DFT results

AlBiO3 (P4mm, tetragonal) was studied in r²SCAN shifted to the HSE06 gap with spin–orbit coupling, where its threshold energy for direct absorption of 1 per micrometer equals 3.13 eV, its calculated onset–gap separation (E_onset − E_gap) equals 0.51 eV, its threshold energy for direct absorption of 10 per micrometer equals 4.02 eV, its 589 nm absorption coefficient due to k-conserving transitions equals 0.00 per μm and its ideal solar cell efficiency for a 0.5 μm thick absorber with direct absorption only equals 2.5 %.
CsCaYCl6 (P312) was studied in r²SCAN+rVV10 shifted to the HSE06 gap, where its threshold energy for direct absorption of 1 per micrometer equals 6.96 eV, its calculated onset–gap separation (E_onset − E_gap) equals 0.05 eV, its threshold energy for direct absorption of 10 per micrometer equals 7.05 eV, its 589 nm absorption coefficient due to k-conserving transitions equals 0.00 per μm and its ideal solar cell efficiency for a 0.5 μm thick absorber with direct absorption only equals 0.0 %.
palmierite-type Sr3P2O8 was studied in r²SCAN shifted to the HSE06 gap, where its threshold energy for direct absorption of 1 per micrometer equals 7.85 eV, its calculated onset–gap separation (E_onset − E_gap) equals 0.41 eV, its threshold energy for direct absorption of 10 per micrometer equals 8.07 eV, its 589 nm absorption coefficient due to k-conserving transitions equals 0.00 per μm and its ideal solar cell efficiency for a 0.5 μm thick absorber with direct absorption only equals 0.0 %.
InLiCl2 (Ima2, orthorhombic) was studied in r²SCAN+rVV10 shifted to the HSE06 gap, where its threshold energy for direct absorption of 1 per micrometer equals 2.76 eV, its calculated onset–gap separation (E_onset − E_gap) equals 0.07 eV, its threshold energy for direct absorption of 10 per micrometer equals 2.95 eV, its 589 nm absorption coefficient due to k-conserving transitions equals 0.00 per μm and its ideal solar cell efficiency for a 0.5 μm thick absorber with direct absorption only equals 7.5 %.
15R-ZnS was studied in r²SCAN shifted to the HSE06 gap, where its threshold energy for direct absorption of 1 per micrometer equals 3.43 eV, its calculated onset–gap separation (E_onset − E_gap) equals 0.03 eV, its threshold energy for direct absorption of 10 per micrometer equals 4.66 eV, its 589 nm absorption coefficient due to k-conserving transitions equals 0.00 per μm and its ideal solar cell efficiency for a 0.5 μm thick absorber with direct absorption only equals 1.5 %.
C15H18O5S2 (Cc, monoclinic) was studied in r²SCAN+rVV10 shifted to the HSE06 gap, where its threshold energy for direct absorption of 1 per micrometer equals 4.91 eV, its calculated onset–gap separation (E_onset − E_gap) equals 0.03 eV, its threshold energy for direct absorption of 10 per micrometer equals 5.26 eV, its 589 nm absorption coefficient due to k-conserving transitions equals 0.00 per μm and its ideal solar cell efficiency for a 0.5 μm thick absorber with direct absorption only equals 0.0 %.
Within r²SCAN shifted to the HSE06 gap, RbTl4F5 (I4/m) is found to have a threshold energy for direct absorption of 1 per micrometer of 3.77 eV, a calculated onset–gap separation (E_onset − E_gap) of 0.00 eV, a threshold energy for direct absorption of 10 per micrometer of 3.87 eV, a 589 nm absorption coefficient due to k-conserving transitions of 0.00 per μm and an ideal solar cell efficiency for a 0.5 μm thick absorber with direct absorption only of 0.3 %.
Within r²SCAN+U+rVV10 shifted to the HSE06 gap, C2H10MoN2O10S2 (C2/c, monoclinic) is found to have a threshold energy for direct absorption of 1 per micrometer of 4.46 eV, a calculated onset–gap separation (E_onset − E_gap) of 0.09 eV, a threshold energy for direct absorption of 10 per micrometer of 4.83 eV, a 589 nm absorption coefficient due to k-conserving transitions of 0.00 per μm and an ideal solar cell efficiency for a 0.5 μm thick absorber with direct absorption only of 0.0 %.